Computed values

Formula; Functional; Remark; Result
a-Ag–Sb–Se (7 at.% Ag, 35 at.% Sb and 58 at.% Se); r2SCAN+rVV10; a learned potential made the glass; "constant-volume specific heat (harmonic approximation, 500 K) 0.257 J/(g K); constant-volume specific heat (harmonic approximation, 600 K) 0.258 J/(g K)"
Co–B–P metallic glass (71 at.% Co, 9 at.% B and 20 at.% P); DFT-r2SCAN; a learned potential made the glass; "constant-volume specific heat (harmonic approximation, 500 K) 0.482 J/(g K); constant-volume specific heat (harmonic approximation, 600 K) 0.490 J/(g K)"
Ni–Mo–W metallic glass (50 at.% Ni, 32 at.% Mo and 18 at.% W); DFT-r2SCAN; "a learned potential made the glass; some cells are partly ordered"; "constant-volume specific heat (harmonic approximation, 100 K) 0.162 J/(g K); constant-volume specific heat (harmonic approximation, 150 K) 0.209 J/(g K); constant-volume specific heat (harmonic approximation, 200 K) 0.231 J/(g K); constant-volume specific heat (harmonic approximation, 250 K) 0.243 J/(g K); constant-volume specific heat (harmonic approximation, 300 K) 0.250 J/(g K); constant-volume specific heat (harmonic approximation, 400 K) 0.258 J/(g K)"
Zr–Cu–P metallic glass (68 at.% Zr, 14 at.% Cu and 18 at.% P); DFT-r2SCAN; a learned potential made the glass; "constant-volume specific heat (harmonic approximation, 500 K) 0.318 J/(g K); constant-volume specific heat (harmonic approximation, 600 K) 0.321 J/(g K)"
a-Sb–Te–Se (10 at.% Sb, 21 at.% Te and 69 at.% Se); r2SCAN+rVV10; a learned potential made the glass; "constant-volume specific heat (harmonic approximation, 500 K) 0.263 J/(g K); constant-volume specific heat (harmonic approximation, 600 K) 0.264 J/(g K)"
amorphous aluminum hafnium zirconium oxide (Hf/(Al+Hf+Zr) = 0.32, Zr/(Al+Hf+Zr) = 0.14); r2SCAN+rVV10; a learned potential made the glass; "constant-volume specific heat (harmonic approximation, 500 K) 0.524 J/(g K); constant-volume specific heat (harmonic approximation, 600 K) 0.547 J/(g K)"
amorphous hafnium lanthanum oxide (La/(Hf+La) = 0.09); r2SCAN+rVV10; a learned potential made the glass; "constant-volume specific heat (harmonic approximation, 500 K) 0.321 J/(g K); constant-volume specific heat (harmonic approximation, 600 K) 0.331 J/(g K)"
a-SiBON (29.3 at.% Si, 7.8 at.% B, 47.8 at.% O and 15.1 at.% N); r2SCAN+rVV10; "a learned potential made the glass; the cells have voids"; "constant-volume specific heat (harmonic approximation, 100 K) 0.247 J/(g K); constant-volume specific heat (harmonic approximation, 150 K) 0.400 J/(g K); constant-volume specific heat (harmonic approximation, 200 K) 0.533 J/(g K); constant-volume specific heat (harmonic approximation, 250 K) 0.648 J/(g K); constant-volume specific heat (harmonic approximation, 300 K) 0.747 J/(g K); constant-volume specific heat (harmonic approximation, 400 K) 0.901 J/(g K)"
amorphous aluminum silicon germanium lanthanum oxide (Si/(Al+Si+Ge+La) = 0.25, Ge/(Al+Si+Ge+La) = 0.19, La/(Al+Si+Ge+La) = 0.11); r2SCAN+rVV10; a learned potential made the glass; "constant-volume specific heat (harmonic approximation, 500 K) 0.744 J/(g K); constant-volume specific heat (harmonic approximation, 600 K) 0.782 J/(g K)"
amorphous Si37Se63; r2SCAN+rVV10; a learned potential made the glass; "constant-volume specific heat (harmonic approximation, 100 K) 0.227 J/(g K); constant-volume specific heat (harmonic approximation, 150 K) 0.286 J/(g K); constant-volume specific heat (harmonic approximation, 200 K) 0.325 J/(g K); constant-volume specific heat (harmonic approximation, 250 K) 0.350 J/(g K); constant-volume specific heat (harmonic approximation, 300 K) 0.366 J/(g K); constant-volume specific heat (harmonic approximation, 400 K) 0.385 J/(g K)"
a-Ge–Sb–Se (35 at.% Ge, 26 at.% Sb and 39 at.% Se); r2SCAN+rVV10; a learned potential made the glass; "constant-volume specific heat (harmonic approximation, 100 K) 0.205 J/(g K); constant-volume specific heat (harmonic approximation, 150 K) 0.241 J/(g K); constant-volume specific heat (harmonic approximation, 200 K) 0.258 J/(g K); constant-volume specific heat (harmonic approximation, 250 K) 0.266 J/(g K); constant-volume specific heat (harmonic approximation, 300 K) 0.271 J/(g K); constant-volume specific heat (harmonic approximation, 400 K) 0.277 J/(g K)"
amorphous tin magnesium oxide (Mg/(Sn+Mg) = 0.29); r2SCAN+rVV10; a learned potential made the glass; "constant-volume specific heat (harmonic approximation, 500 K) 0.507 J/(g K); constant-volume specific heat (harmonic approximation, 600 K) 0.525 J/(g K)"
a-Ge–As–Sb–Te (33 at.% Ge, 30 at.% As, 6 at.% Sb and 31 at.% Te); r2SCAN+rVV10; a learned potential made the glass; "constant-volume specific heat (harmonic approximation, 100 K) 0.196 J/(g K); constant-volume specific heat (harmonic approximation, 150 K) 0.229 J/(g K); constant-volume specific heat (harmonic approximation, 200 K) 0.244 J/(g K); constant-volume specific heat (harmonic approximation, 250 K) 0.252 J/(g K); constant-volume specific heat (harmonic approximation, 300 K) 0.256 J/(g K); constant-volume specific heat (harmonic approximation, 400 K) 0.261 J/(g K)"
amorphous hafnium yttrium strontium oxide (Y/(Hf+Y+Sr) = 0.22, Sr/(Hf+Y+Sr) = 0.08); r2SCAN+rVV10; a learned potential made the glass; "constant-volume specific heat (harmonic approximation, 500 K) 0.351 J/(g K); constant-volume specific heat (harmonic approximation, 600 K) 0.361 J/(g K)"
amorphous tantalum tellurium oxide (Ta/(Ta+Te) = 0.2); r2SCAN+rVV10; a learned potential made the glass; "constant-volume specific heat (harmonic approximation, 100 K) 0.169 J/(g K); constant-volume specific heat (harmonic approximation, 150 K) 0.235 J/(g K); constant-volume specific heat (harmonic approximation, 200 K) 0.285 J/(g K); constant-volume specific heat (harmonic approximation, 250 K) 0.322 J/(g K); constant-volume specific heat (harmonic approximation, 300 K) 0.349 J/(g K); constant-volume specific heat (harmonic approximation, 400 K) 0.384 J/(g K)"
a-Ge–Te–S (43 at.% Ge, 17 at.% Te and 40 at.% S); r2SCAN+rVV10; a learned potential made the glass; "constant-volume specific heat (harmonic approximation, 500 K) 0.368 J/(g K); constant-volume specific heat (harmonic approximation, 600 K) 0.371 J/(g K)"
a-Zr–Si–N (51 at.% Zr, 29 at.% Si and 20 at.% N); DFT-r2SCAN; a learned potential made the glass; "constant-volume specific heat (harmonic approximation, 100 K) 0.193 J/(g K); constant-volume specific heat (harmonic approximation, 150 K) 0.273 J/(g K); constant-volume specific heat (harmonic approximation, 200 K) 0.323 J/(g K); constant-volume specific heat (harmonic approximation, 250 K) 0.354 J/(g K); constant-volume specific heat (harmonic approximation, 300 K) 0.375 J/(g K); constant-volume specific heat (harmonic approximation, 400 K) 0.398 J/(g K)"
Co–Fe–Al–B metallic glass (45 at.% Co, 35 at.% Fe, 10 at.% Al and 10 at.% B); DFT-r2SCAN; a learned potential made the glass; "constant-volume specific heat (harmonic approximation, 500 K) 0.479 J/(g K); constant-volume specific heat (harmonic approximation, 600 K) 0.486 J/(g K)"
a-SiBON (25.4 at.% Si, 11.4 at.% B, 53.7 at.% O and 9.5 at.% N); r2SCAN+rVV10; "a learned potential made the glass; the cells have voids"; "constant-volume specific heat (harmonic approximation, 500 K) 1.03 J/(g K); constant-volume specific heat (harmonic approximation, 600 K) 1.11 J/(g K)"
amorphous hafnium titanium zinc oxide (Ti/(Hf+Ti+Zn) = 0.27, Zn/(Hf+Ti+Zn) = 0.06); r2SCAN+rVV10; a learned potential made the glass; "constant-volume specific heat (harmonic approximation, 500 K) 0.389 J/(g K); constant-volume specific heat (harmonic approximation, 600 K) 0.402 J/(g K)"
a-Ge–Te–Se (17 at.% Ge, 45 at.% Te and 38 at.% Se); r2SCAN+rVV10; a learned potential made the glass; "constant-volume specific heat (harmonic approximation, 100 K) 0.188 J/(g K); constant-volume specific heat (harmonic approximation, 150 K) 0.216 J/(g K); constant-volume specific heat (harmonic approximation, 200 K) 0.229 J/(g K); constant-volume specific heat (harmonic approximation, 250 K) 0.236 J/(g K); constant-volume specific heat (harmonic approximation, 300 K) 0.240 J/(g K); constant-volume specific heat (harmonic approximation, 400 K) 0.244 J/(g K)"
amorphous Al50Sc50 oxide; r2SCAN+rVV10; a learned potential made the glass; "constant-volume specific heat (harmonic approximation, 100 K) 0.231 J/(g K); constant-volume specific heat (harmonic approximation, 150 K) 0.396 J/(g K); constant-volume specific heat (harmonic approximation, 200 K) 0.535 J/(g K); constant-volume specific heat (harmonic approximation, 250 K) 0.644 J/(g K); constant-volume specific heat (harmonic approximation, 300 K) 0.726 J/(g K); constant-volume specific heat (harmonic approximation, 400 K) 0.834 J/(g K)"
amorphous zinc indium gallium silicon oxide (In/(Zn+In+Ga+Si) = 0.2, Ga/(Zn+In+Ga+Si) = 0.06, Si/(Zn+In+Ga+Si) = 0.05); r2SCAN+rVV10; a learned potential made the glass; "constant-volume specific heat (harmonic approximation, 500 K) 0.532 J/(g K); constant-volume specific heat (harmonic approximation, 600 K) 0.547 J/(g K)"
a-BSiON (18.6 at.% B, 18.6 at.% Si, 57.7 at.% O and 5 at.% N); r2SCAN+rVV10; a learned potential made the glass; "constant-volume specific heat (harmonic approximation, 500 K) 1.08 J/(g K); constant-volume specific heat (harmonic approximation, 600 K) 1.16 J/(g K)"
amorphous La52Al48 oxide; r2SCAN+rVV10; a learned potential made the glass; "constant-volume specific heat (harmonic approximation, 500 K) 0.506 J/(g K); constant-volume specific heat (harmonic approximation, 600 K) 0.524 J/(g K)"
amorphous Sb29Ge10Se61; r2SCAN+rVV10; a learned potential made the glass; "constant-volume specific heat (harmonic approximation, 500 K) 0.271 J/(g K); constant-volume specific heat (harmonic approximation, 600 K) 0.272 J/(g K)"
amorphous tin aluminum indium oxide (Al/(Sn+Al+In) = 0.23, In/(Sn+Al+In) = 0.19); r2SCAN+rVV10; a learned potential made the glass; "constant-volume specific heat (harmonic approximation, 500 K) 0.489 J/(g K); constant-volume specific heat (harmonic approximation, 600 K) 0.507 J/(g K)"
a-Sn–Ge–Sb–Te (15 at.% Sn, 50 at.% Ge, 5 at.% Sb and 30 at.% Te); r2SCAN+rVV10; a learned potential made the glass; "constant-volume specific heat (harmonic approximation, 500 K) 0.250 J/(g K); constant-volume specific heat (harmonic approximation, 600 K) 0.251 J/(g K)"
amorphous silicon potassium phosphorus sodium oxide (K/(Si+K+P+Na) = 0.3, P/(Si+K+P+Na) = 0.12, Na/(Si+K+P+Na) = 0.08); r2SCAN+rVV10; a learned potential made the glass; "constant-volume specific heat (harmonic approximation, 100 K) 0.345 J/(g K); constant-volume specific heat (harmonic approximation, 150 K) 0.480 J/(g K); constant-volume specific heat (harmonic approximation, 200 K) 0.586 J/(g K); constant-volume specific heat (harmonic approximation, 250 K) 0.672 J/(g K); constant-volume specific heat (harmonic approximation, 300 K) 0.743 J/(g K); constant-volume specific heat (harmonic approximation, 400 K) 0.850 J/(g K)"
a-Si₀.₅₀₆C₀.₄₉₄:H (17 at.% H, density 1.916 g/cm³); r2SCAN+rVV10; a learned potential made the glass; "constant-volume specific heat (harmonic approximation, 100 K) 0.186 J/(g K); constant-volume specific heat (harmonic approximation, 150 K) 0.362 J/(g K); constant-volume specific heat (harmonic approximation, 200 K) 0.533 J/(g K); constant-volume specific heat (harmonic approximation, 250 K) 0.683 J/(g K); constant-volume specific heat (harmonic approximation, 300 K) 0.809 J/(g K); constant-volume specific heat (harmonic approximation, 400 K) 0.992 J/(g K)"
amorphous silicon sodium oxide (Na/(Si+Na) = 0.35); r2SCAN+rVV10; a learned potential made the glass; "constant-volume specific heat (harmonic approximation, 500 K) 1.01 J/(g K); constant-volume specific heat (harmonic approximation, 600 K) 1.06 J/(g K)"